{"formula": "film of zinc-blende ZnTe(110) on monoclinic ScNbO4(110)", "xc": "r2SCAN+rVV10", "work of separation (WoS) [J m⁻²]": 0.362, "d_min (film–substrate) [Å]": 1.99, "dipole potential step across the interface [eV]": 0.577}
{"formula": "HfMoS2Te2", "sg": "P-6m2", "xc": "vdW-DF2", "ΔEf [eV atom⁻¹]": -0.85}
{"formula": "VCoRhPt", "sg": "Pmmm", "xc": "r2SCAN", "elastic modulus c11 [GPa]": 358, "elastic modulus c12 [GPa]": 152, "elastic modulus c13 [GPa]": 162, "elastic modulus c22 [GPa]": 269, "elastic modulus c23 [GPa]": 153, "elastic modulus c33 [GPa]": 347}
{"formula": "BaDy2CoO5", "sg": "Immm", "xc": "r2SCAN+U", "remark": "has imaginary modes", "most imaginary phonon frequency [cm^-1]": -48, "highest lattice vibrational frequency [cm^-1]": 823, "frequency of the highest longitudinal optical (LO) mode at the Γ point [cm^-1]": 823}
{"formula": "Sc4GeTe3", "sg": "I4/mmm", "xc": "r2SCAN", "avg. Im ε_inter for λ from 800 to 2500 nm": 9.4}
{"formula": "GdCuO2", "sg": "P6_3/mmc", "case": "temp. 600 K", "xc": "r2SCAN", "median free path of the heat carriers [nm]": 57, "median group velocity of heat-carrying phonons [km s⁻¹]": 2.8, "median lifetime of the phonons responsible for heat conduction [ps]": 18}
{"formula": "LaNi5Zn7", "sg": "Imm2", "xc": "r2SCAN", "main component Vzz of the EFG tensor at La [×10²¹ V/m²]": 5.12, "quadrupole asymmetry parameter for lanthanum": 0.42, "abs(CQ) for La [MHz]": 25.5, "highest La NQR frequency [MHz]": 5.37}
{"formula": "Mg2Pt4Cu3", "sg": "C2/m", "xc": "r2SCAN", "Re εr at 633 nm wavelength": -9.4, "ε2 at 633 nm": 22}